DFT results

Within r²SCAN, Ag6As2Ba (P4/mmm) is found to have a Ba 5d partial density of states at the Fermi level per eV per Ba atom of 0.18, an Ag 4d partial density of states at the Fermi level per eV per Ag atom of 0.049, an As 4s partial density of states at the Fermi level per eV per As atom of 0.033 and an As 4p partial density of states at the Fermi level per eV per As atom of 0.46.
RhZn3 (I4/mmm) was studied in r²SCAN, where its Rh 4d partial density of states at the Fermi level per eV per Rh atom equals 0.39 and its Zn 3d partial density of states at the Fermi level per eV per Zn atom equals 0.008.
Within r²SCAN, KCaReH9 (Pnma) is found to have a Ca 3d partial density of states at the Fermi level per eV per Ca atom of 0.46, a Re 5d partial density of states at the Fermi level per eV per Re atom of 0.55 and a H 1s partial density of states at the Fermi level per eV per H atom of 0.037.
MnS8Zr4 (F-43m) was studied in r²SCAN, where its Mn 3d partial density of states at the Fermi level per eV per Mn atom equals 0.16, its Zr 4d partial density of states at the Fermi level per eV per Zr atom equals 1.29 and its S 3p partial density of states at the Fermi level per eV per S atom equals 0.12.
CoNiTi2 (P4/mmm) was studied in r²SCAN, where its Ti 3d partial density of states at the Fermi level per eV per Ti atom equals 1.09, its Co 3d partial density of states at the Fermi level per eV per Co atom equals 0.25 and its Ni 3d partial density of states at the Fermi level per eV per Ni atom equals 0.60.
Within r²SCAN, SrRuAl4 (Pmma) is found to have a Sr 4d partial density of states at the Fermi level per eV per Sr atom of 0.38, a Ru 4d partial density of states at the Fermi level per eV per Ru atom of 0.68 and an Al 3p partial density of states at the Fermi level per eV per Al atom of 0.38.
Within r2SCAN+rVV10, CsCuLuSe3 (P21/m) is found to have a Lu 5d partial density of states at the Fermi level per eV per Lu atom of 0.099, a Lu 4f partial density of states at the Fermi level per eV per Lu atom of 0.013, a Cu 3d partial density of states at the Fermi level per eV per Cu atom of 0.83 and a Se 4p partial density of states at the Fermi level per eV per Se atom of 0.74.
GeS3Sc6 (P21/m) was studied in r²SCAN, where its Sc 3d partial density of states at the Fermi level per eV per Sc atom equals 0.96, its Ge 4s partial density of states at the Fermi level per eV per Ge atom equals 0.006, its Ge 4p partial density of states at the Fermi level per eV per Ge atom equals 0.12 and its S 3p partial density of states at the Fermi level per eV per S atom equals 0.046.
Within r²SCAN, NbMo14Cr (P4/mmm) is found to have a Nb 4d partial density of states at the Fermi level per eV per Nb atom of 0.37, a Mo 4d partial density of states at the Fermi level per eV per Mo atom of 0.40 and a Cr 3d partial density of states at the Fermi level per eV per Cr atom of 0.72.
BaP2Pt2 (I4/mmm) was studied in r²SCAN, where its Ba 5d partial density of states at the Fermi level per eV per Ba atom equals 0.53, its Pt 5d partial density of states at the Fermi level per eV per Pt atom equals 0.32 and its P 3p partial density of states at the Fermi level per eV per P atom equals 0.33.
Au3Cu8 (C2/m) was studied in r²SCAN, where its Cu 3d partial density of states at the Fermi level per eV per Cu atom equals 0.10 and its Au 5d partial density of states at the Fermi level per eV per Au atom equals 0.078.
Within r2SCAN+rVV10, As5HfLa4 (I4) is found to have a La 5d partial density of states at the Fermi level per eV per La atom of 0.33, a La 4f partial density of states at the Fermi level per eV per La atom of 0.047, a Hf 5d partial density of states at the Fermi level per eV per Hf atom of 0.34, an As 4s partial density of states at the Fermi level per eV per As atom of 0.002 and an As 4p partial density of states at the Fermi level per eV per As atom of 0.072.
Within r²SCAN, SiTi2 (Pnma) is found to have a Ti 3d partial density of states at the Fermi level per eV per Ti atom of 1.06 and a Si 3p partial density of states at the Fermi level per eV per Si atom of 0.094.
AlIn2Mg (P4mm) was studied in r²SCAN, where its In 5s partial density of states at the Fermi level per eV per In atom equals 0.14, its In 5p partial density of states at the Fermi level per eV per In atom equals 0.29 and its Al 3p partial density of states at the Fermi level per eV per Al atom equals 0.38.
Ca12Cu6Ga (Im-3) was studied in r²SCAN, where its Ca 3d partial density of states at the Fermi level per eV per Ca atom equals 0.62, its Cu 3d partial density of states at the Fermi level per eV per Cu atom equals 0.051, its Ga 4s partial density of states at the Fermi level per eV per Ga atom equals 0.005 and its Ga 4p partial density of states at the Fermi level per eV per Ga atom equals 1.23.
NbPt14Ta (P4/mmm) was studied in r²SCAN, where its Ta 5d partial density of states at the Fermi level per eV per Ta atom equals 0.30, its Nb 4d partial density of states at the Fermi level per eV per Nb atom equals 0.38 and its Pt 5d partial density of states at the Fermi level per eV per Pt atom equals 0.78.
Within r²SCAN, AgGa4Sc (Immm) is found to have a Sc 3d partial density of states at the Fermi level per eV per Sc atom of 0.71, an Ag 4d partial density of states at the Fermi level per eV per Ag atom of 0.058, a Ga 4s partial density of states at the Fermi level per eV per Ga atom of 0.044 and a Ga 4p partial density of states at the Fermi level per eV per Ga atom of 0.22.
Mg5InGa (C2/c) was studied in r²SCAN, where its In 5s partial density of states at the Fermi level per eV per In atom equals 0.075, its In 5p partial density of states at the Fermi level per eV per In atom equals 0.38, its Ga 4s partial density of states at the Fermi level per eV per Ga atom equals 0.077 and its Ga 4p partial density of states at the Fermi level per eV per Ga atom equals 0.40.
Ra3Ni2H12 (P-3m1) was studied in r²SCAN, where its Ra 6d partial density of states at the Fermi level per eV per Ra atom equals 0.16, its Ni 3d partial density of states at the Fermi level per eV per Ni atom equals 0.20 and its H 1s partial density of states at the Fermi level per eV per H atom equals 0.028.
Au15Sb2Sr2 (R-3m) was studied in r²SCAN, where its Sr 4d partial density of states at the Fermi level per eV per Sr atom equals 0.31, its Au 5d partial density of states at the Fermi level per eV per Au atom equals 0.089, its Sb 5s partial density of states at the Fermi level per eV per Sb atom equals 0.049 and its Sb 5p partial density of states at the Fermi level per eV per Sb atom equals 0.55.
Within r²SCAN, Cu2PdTe4 (Imma) is found to have a Cu 3d partial density of states at the Fermi level per eV per Cu atom of 0.29, a Pd 4d partial density of states at the Fermi level per eV per Pd atom of 0.31, a Te 5s partial density of states at the Fermi level per eV per Te atom of 0.023 and a Te 5p partial density of states at the Fermi level per eV per Te atom of 0.73.
Co2Hf4Zn5 (P2/m) was studied in r²SCAN, where its Hf 5d partial density of states at the Fermi level per eV per Hf atom equals 0.86, its Co 3d partial density of states at the Fermi level per eV per Co atom equals 0.43 and its Zn 3d partial density of states at the Fermi level per eV per Zn atom equals 0.015.
Within r²SCAN, Ge2LaY (Amm2) is found to have a La 5d partial density of states at the Fermi level per eV per La atom of 0.73, a La 4f partial density of states at the Fermi level per eV per La atom of 0.071, an Y 4d partial density of states at the Fermi level per eV per Y atom of 0.82, a Ge 4s partial density of states at the Fermi level per eV per Ge atom of 0.014 and a Ge 4p partial density of states at the Fermi level per eV per Ge atom of 0.22.
Br15RuZr6 (Im-3m) was studied in r2SCAN+rVV10, where its Zr 4d partial density of states at the Fermi level per eV per Zr atom equals 1.29, its Ru 4d partial density of states at the Fermi level per eV per Ru atom equals 0.027 and its Br 4p partial density of states at the Fermi level per eV per Br atom equals 0.078.
AlIr3Sc2 (Cmmm) was studied in r²SCAN, where its Sc 3d partial density of states at the Fermi level per eV per Sc atom equals 0.033, its Ir 5d partial density of states at the Fermi level per eV per Ir atom equals 0.11 and its Al 3p partial density of states at the Fermi level per eV per Al atom equals 0.037.
Within r²SCAN, Sr2Ir2Ge (C2/c) is found to have a Sr 4d partial density of states at the Fermi level per eV per Sr atom of 0.14, an Ir 5d partial density of states at the Fermi level per eV per Ir atom of 0.19, a Ge 4s partial density of states at the Fermi level per eV per Ge atom of 0.015 and a Ge 4p partial density of states at the Fermi level per eV per Ge atom of 0.19.
MnMo3Ta4 (P4/mmm) was studied in r²SCAN, where its Ta 5d partial density of states at the Fermi level per eV per Ta atom equals 0.31, its Mo 4d partial density of states at the Fermi level per eV per Mo atom equals 0.60 and its Mn 3d partial density of states at the Fermi level per eV per Mn atom equals 0.58.
Pd5Y3 (Cmcm) was studied in r²SCAN, where its Y 4d partial density of states at the Fermi level per eV per Y atom equals 0.46 and its Pd 4d partial density of states at the Fermi level per eV per Pd atom equals 0.10.
BaNi9Sc2 (R-3m) was studied in r²SCAN, where its Ba 5d partial density of states at the Fermi level per eV per Ba atom equals 0.42, its Sc 3d partial density of states at the Fermi level per eV per Sc atom equals 0.41 and its Ni 3d partial density of states at the Fermi level per eV per Ni atom equals 0.81.
Within r²SCAN, Au6Cu6Y (Immm) is found to have an Y 4d partial density of states at the Fermi level per eV per Y atom of 0.58, a Cu 3d partial density of states at the Fermi level per eV per Cu atom of 0.12 and an Au 5d partial density of states at the Fermi level per eV per Au atom of 0.076.
Within r²SCAN, Al2Mo3Si4 (C2) is found to have a Mo 4d partial density of states at the Fermi level per eV per Mo atom of 1.17, an Al 3p partial density of states at the Fermi level per eV per Al atom of 0.13 and a Si 3p partial density of states at the Fermi level per eV per Si atom of 0.10.
Within r²SCAN, CrIrNbTi (F-43m) is found to have a Ti 3d partial density of states at the Fermi level per eV per Ti atom of 0.19, a Nb 4d partial density of states at the Fermi level per eV per Nb atom of 0.19, a Cr 3d partial density of states at the Fermi level per eV per Cr atom of 0.35 and an Ir 5d partial density of states at the Fermi level per eV per Ir atom of 0.079.